First-principles data

a-Si0.72Mg0.28O0.97N0.5
functional: r²SCAN
remark: a learned potential made the glass
theoretical gap with tail states: 3.428 eV

a-Al2O3–SiO2 (50.4 mol% Al2O3, 49.6 mol% SiO2)
functional: HSE
remark: a learned potential made the glass
theoretical gap with tail states: 5.640 eV

a-Si0.58Al0.25La0.17O0.91N0.58
functional: HSE
remark: a learned potential made the glass
theoretical gap with tail states: 4.289 eV

a-SiO2-TiO2 (molar ratio 90:10)
functional: HSE
remark: a learned potential made the glass
theoretical gap with tail states: 5.552 eV

amorphous Mg46Si29Al14Ta11 oxide
functional: r²SCAN
remark: a learned potential made the glass
theoretical gap with tail states: 4.250 eV